When TaV2 (space group P63/mmc) is calculated with r2SCAN meta-GGA, the worst-axis ρ0λ is 22.9 ×10⁻¹⁶ Ω m².

When RuSe (space group P4/nmm) is calculated with r2SCAN+rVV10, the worst-axis ρ0λ is 144 ×10⁻¹⁶ Ω m².

When elemental terbium (space group R-3m) is calculated with r2SCAN meta-GGA, the worst-axis ρ0λ is 36.1 ×10⁻¹⁶ Ω m².

When PtAu3Zn8 (space group Fmmm) is calculated with r2SCAN meta-GGA, the worst-axis ρ0λ is 13.3 ×10⁻¹⁶ Ω m².

When Fe4Rh5Au (space group P4/mmm) is calculated with r2SCAN meta-GGA, the worst-axis ρ0λ is 27.8 ×10⁻¹⁶ Ω m² and the spin polarization of the current is 62 %.

When omega-phase titanium is calculated with r2SCAN meta-GGA, the worst-axis ρ0λ is 20.4 ×10⁻¹⁶ Ω m².

We ran r2SCAN meta-GGA on La2Rh4AuGe3 (space group P-4m2) and found that its worst-axis ρ0λ is 50.4 ×10⁻¹⁶ Ω m².

We ran r2SCAN meta-GGA on MnNi2Pt6 (space group C2/m) and found that its worst-axis ρ0λ is 27.4 ×10⁻¹⁶ Ω m².

When La2PtZn3Ga4 (space group P-4m2) is calculated with r2SCAN meta-GGA, the worst-axis ρ0λ is 18.6 ×10⁻¹⁶ Ω m².

When Mg3Zr12Ti (space group P4/mmm) is calculated with r2SCAN meta-GGA, the worst-axis ρ0λ is 29.1 ×10⁻¹⁶ Ω m².

When Co3NiB4 (space group Pm) is calculated with r2SCAN meta-GGA, the worst-axis ρ0λ is 18.5 ×10⁻¹⁶ Ω m².

When Ba2Pt3In5 (space group Ibam) is calculated with r2SCAN meta-GGA, the worst-axis ρ0λ is 33.1 ×10⁻¹⁶ Ω m².

When WMn2B4 (space group Immm) is calculated with r2SCAN meta-GGA, the worst-axis ρ0λ is 14.6 ×10⁻¹⁶ Ω m² and the spin polarization of the current is -16 %.

We ran r2SCAN meta-GGA on Pt3Cu2Au (space group P-3m1) and found that its worst-axis ρ0λ is 15.0 ×10⁻¹⁶ Ω m².

We ran r2SCAN meta-GGA on ScZrN2 (space group P4/mmm) and found that its worst-axis ρ0λ is 11.2 ×10⁻¹⁶ Ω m².

We ran r2SCAN meta-GGA on BaPdAuSn2 (space group P4/nmm) and found that its worst-axis ρ0λ is 30.9 ×10⁻¹⁶ Ω m².